DFT results

## ThNF (space group R-3m), at 300 K
DFT-r2SCAN results
median heat-carrier speed in the most thermally conductive direction: 2.0 km/s
median relaxation time of heat-carrying phonons along the highest-κ direction: 13 ps

## SrMo2O4(AsO4)2 (space group P2_1/c), 600 K
DFT-r2SCAN results
median heat-carrier speed in the most thermally conductive direction: 1.6 km/s
median relaxation time of heat-carrying phonons along the highest-κ direction: 0.82 ps

## Ce2(CN2)N2 (space group P-3m1), at 300 K
DFT-r2SCAN results
median speed of heat-carrying phonons along the lowest-κ direction: 2.6 km/s

## γ-P3N5 (space group Imm2), at 300 K
DFT-r2SCAN results
median heat-carrier speed in the most thermally conductive direction: 6.4 km/s
median relaxation time of heat-carrying phonons along the highest-κ direction: 10 ps

## PrTaO4 (praseodymium orthotantalate) (space group P2_1/c), 300 K
DFT-r2SCAN results
median heat-carrier speed in the most thermally conductive direction: 2.3 km/s
median relaxation time of heat-carrying phonons along the highest-κ direction: 3.6 ps

## P2Se (space group P2_1/m), 600 K
r2SCAN+rVV10 results
median speed of heat-carrying phonons along the lowest-κ direction: 1.5 km/s
median lifetime of phonons carrying heat along the worst-conducting direction: 28 ps

## Li2CuO2 (dilithium cuprate) (space group Immm), 300 K
DFT-r2SCAN results
median speed of heat-carrying phonons along the lowest-κ direction: 2.6 km/s
median lifetime of phonons carrying heat along the worst-conducting direction: 12 ps

## CaTa2O6 (space group Pnma), at 600 K
DFT-r2SCAN results
median speed of heat-carrying phonons along the lowest-κ direction: 1.9 km/s
median lifetime of phonons carrying heat along the worst-conducting direction: 5.0 ps

## RbAuTe (space group Pmma), 300 K
r2SCAN+rVV10 results
median speed of heat-carrying phonons along the lowest-κ direction: 0.82 km/s
median lifetime of phonons carrying heat along the worst-conducting direction: 11 ps

## CsP7 (space group Pbcm), at 300 K
r2SCAN+rVV10 results
median heat-carrier speed in the most thermally conductive direction: 1.3 km/s
median relaxation time of heat-carrying phonons along the highest-κ direction: 4.1 ps

## PdSiS3 (space group C2/m), at 600 K
r2SCAN+rVV10 results
median speed of heat-carrying phonons along the lowest-κ direction: 1.0 km/s
median lifetime of phonons carrying heat along the worst-conducting direction: 12 ps

## FeBr3 (ferric bromide) (space group R-3), 300 K
r2SCAN+U+rVV10 results
median heat-carrier speed in the most thermally conductive direction: 1.4 km/s
median relaxation time of heat-carrying phonons along the highest-κ direction: 9.9 ps